{"compound": "CuVP2Se6", "space_group": "P1", "method": "r²SCAN+rVV10", "sliding barrier ΔE_slide [meV/Å²]": 1.38}